Computed values

## Ca2MgAl2 [Immm]
DFT-r2SCAN results
ε_1 at 633 nm: -11
optical dielectric constant (imaginary part, 633 nm): 11

## Ga4ScZr [Imm2, No. 44]
DFT-r2SCAN results
ε_1 at 633 nm: 4.5
optical dielectric constant (imaginary part, 633 nm): 23

## LaInGe [Cmcm]
DFT-r2SCAN results
ε_1 at 633 nm: 7.3
optical dielectric constant (imaginary part, 633 nm): 21

## Al4IrSr [Pmma, No. 51]
DFT-r2SCAN results
ε_1 at 633 nm: 11
optical dielectric constant (imaginary part, 633 nm): 22

## BaGa3Pd [Cmcm, No. 63]
DFT-r2SCAN results
ε_1 at 633 nm: -8.3
optical dielectric constant (imaginary part, 633 nm): 15

## Ag5MgSb [P4/mmm, No. 123]
DFT-r2SCAN results
ε_1 at 633 nm: -17
optical dielectric constant (imaginary part, 633 nm): 10

## NbSbTi [Pnma, No. 62]
DFT-r2SCAN results
ε_1 at 633 nm: 0.63
optical dielectric constant (imaginary part, 633 nm): 23

## N3SnY4 [P6_3/mmc, No. 194]
DFT-r2SCAN results
ε_1 at 633 nm: -1.7
optical dielectric constant (imaginary part, 633 nm): 6.8